Within HSE, a Si antisite on the N site next to a Si antisite on the N site (SiN–SiN) in β-Si3N4 in P63/m is found to have a metastable charge-state transition level (-1/-2) referenced to the VBM of 4.55 eV and a metastable charge-state transition level (-1/-2) under the CBM of 1.23 eV.
An O vacancy defect next to H at an interstitial site (Vac(O)–H(i)) in ordered Hf0.5Zr0.5O2 in Pc (alloy with ordered site occupancy) was studied in r²SCAN (remark: the atom fills the vacancy), where its metastable charge-state transition level (+2/+1) referenced to the VBM equals 0.39 eV, its metastable charge-state transition level (+1/0) referenced to the VBM equals 4.15 eV and its metastable acceptor ionization energy (0/-1) equals 4.04 eV.
Sn-site Al next to Sn-site Ga (AlSn–GaSn) in rutile SnO2 was studied in r²SCAN (remark: the host may rearrange around Al_Sn–Ga_Sn(+1); a lower state of Al_Sn–Ga_Sn(+1) may be missing; the host may rearrange around Al_Sn–Ga_Sn(0)), where its metastable charge-state transition level (+1/0) referenced to the VBM equals -0.19 eV.
Hf-site Ti next to an O vacancy defect (TiHf–VO) in ferroelectric orthorhombic HfO2 was studied in HSE, where its metastable charge-state transition level (-3/-4) referenced to the VBM equals 5.59 eV and its metastable charge-state transition level (-3/-4) under the CBM equals 0.49 eV.